Calculations on Pb2GdTaO6 (C2/m) with r²SCAN yield an effective mass of electrons normal to the (100) plane of 0.25 m₀, a conduction-band effective mass along b of 0.41 m₀ and a me*[001] of 0.57 m₀.
Calculations on SbSiTe3 (R-3) (absolute temperature 600 K) with r²SCAN+rVV10 yield a phonon frequency at 50% of cumulative κ_lat (grain size 100 nm) of 31 cm^-1 and a phonon frequency at 90% of cumulative κ_lat (grain size 100 nm) of 86 cm^-1.
Calculations on Al5O3N3 (Pmm2) with r²SCAN shifted to the HSE06 gap yield a refractive index extrapolated to infinite wavelength of 1.79, an electronic contribution to the dielectric constant of 3.21, a refractive index at a wavelength of 589 nm of 1.82, a birefringence in the long-wavelength limit of 0.014, a birefringence at a wavelength of 589 nm of 0.015 and an Abbe's number of 49.
With r²SCAN+rVV10, we obtain for BaCdSbH (P4/nmm) a shear modulus G of 22.1 GPa, a Young's modulus of elasticity of 55.1 GPa, a Poisson ratio (ν) of 0.25, a volumetric mass density of 6.19 g/cm³, a bulk modulus of elasticity of 33.2 GPa and a universal anisotropy index A^U of 1.3.
Calculations on CsCdBi (P4/nmm) with r²SCAN+rVV10 yield an ε″ (interband, 0.5 eV) of 0.84, an ε″ (interband, 0.75 eV) of 1.7, an ε″ (interband, 1 eV) of 2.4, an ε″ (interband, 1.25 eV) of 3.8, an ε″ (interband, 1.5 eV) of 6.0 and an ε″ (interband, 2 eV) of 8.2.
With r²SCAN+rVV10, we obtain for a Cu2InGaTe2Se2(1 1 0) slab (C2) (top layer Cu, then Se, from the bulk band edges) a surface electron affinity (EA) of 4.56 eV.
With r²SCAN, we obtain for MnMoN2 (Pbcm) an unsigned quadrupole coupling constant (QCC) of Mo of 1.73 MHz, a highest ν_NQR(Mo) of 0.515 MHz, a principal EFG component Vzz at the N site of -0.84 ×10²¹ V/m², a quadrupole asymmetry parameter for nitrogen of 0.06, an unsigned quadrupole coupling constant (QCC) of N of 0.414 MHz and a highest ν_NQR(N) of 0.316 MHz.
With r²SCAN, we obtain for Rb2Sb2SSe3 (P1) a reciprocal of the direction-averaged inverse hole effective mass of 1.950 m₀, a GH of 5.92 GPa, a Hill Young's modulus EH of 15.63 GPa, a ν_VRH of 0.320 and a longitudinal sound velocity vl (polycrystalline) of 2.385 km/s.